Crystal & Symmetry & Theory & Volume of the unit cell [Å³] & Number of atoms in the cell & Volume per atom [Å³] \\
\hline
ZnMo$_{2}$N & P6$_{3}$mc & r2SCAN & 101.0 & 8 & 12.63 \\